Calculated properties

compound  space group  method  result
KYP2O7  P21/c  r2SCAN  elastic constant (C11) 46.1 GPa; elastic constant (C12) 21.8 GPa; elastic constant (C13) 15.6 GPa; elastic constant (C22) 88.9 GPa; elastic constant (C23) 11.2 GPa; elastic constant (C33) 91.7 GPa
tetragonal Cu1 Sb4 Y2  #115  r2SCAN+rVV10  elastic constant (C11) 135 GPa; elastic constant (C12) 65.4 GPa; elastic constant (C13) 42.8 GPa; elastic constant (C33) 109 GPa; elastic constant (C44) 32.1 GPa; elastic constant (C66) 57.2 GPa
triclinic C₁₀H₈F₃NO  #2  r2SCAN+rVV10  elastic constant (C44) 4.0 GPa; elastic constant (C55) 7.3 GPa; elastic constant (C66) 8.6 GPa; elastic constant (C14) 0.8 GPa; elastic constant (C15) -0.1 GPa; elastic constant (C16) -5.7 GPa
rhombohedral Ca1 Cu3 Se3  #148  r2SCAN  elastic constant (C15) -7.0 GPa
cubic As1 Fe1 Ta1  #216  r2SCAN  elastic constant (C11) 365 GPa; elastic constant (C12) 136 GPa
ZnC4O4·2H2O  C2/c  r2SCAN  elastic constant (C11) 50.7 GPa; elastic constant (C12) 25.3 GPa; elastic constant (C13) 40.4 GPa; elastic constant (C22) 25.1 GPa; elastic constant (C23) 35.4 GPa; elastic constant (C33) 171 GPa
RbGaSi3O8  P-1  r2SCAN  elastic constant (C44) 30.9 GPa; elastic constant (C55) 15.3 GPa; elastic constant (C66) 22.5 GPa; elastic constant (C14) 1.4 GPa; elastic constant (C15) 1.5 GPa; elastic constant (C16) -7.2 GPa
tetragonal Au4 Ge1 Mg5  #123  r2SCAN  elastic constant (C11) 103 GPa; elastic constant (C12) 75.5 GPa; elastic constant (C13) 74.8 GPa; elastic constant (C33) 94.2 GPa; elastic constant (C44) 41.3 GPa; elastic constant (C66) 46.7 GPa
orthorhombic As1 Ba1 Ca1 Mg1 Sb1  #36  r2SCAN+rVV10 and r2SCAN  elastic constant (C11) 87.2 GPa; elastic constant (C12) 35.3 GPa; elastic constant (C13) 16.4 GPa; elastic constant (C22) 78.6 GPa; elastic constant (C23) 16.5 GPa; elastic constant (C33) 79.5 GPa
hexagonal Au1 Ba2 Sn2 Zn1  #187  r2SCAN  elastic constant (C11) 87.4 GPa; elastic constant (C12) 41.4 GPa; elastic constant (C13) 21.4 GPa; elastic constant (C33) 57.7 GPa; elastic constant (C44) 23.1 GPa
orthorhombic Al2 Y3 Zn9  #71  r2SCAN  elastic constant (C44) 67.2 GPa; elastic constant (C55) 56.6 GPa; elastic constant (C66) 72.2 GPa
SrMg4In8  I4/mmm  r2SCAN  elastic constant (C11) 61.3 GPa; elastic constant (C12) 38.7 GPa; elastic constant (C13) 30.3 GPa; elastic constant (C33) 58.6 GPa; elastic constant (C44) 13.5 GPa; elastic constant (C66) 14.5 GPa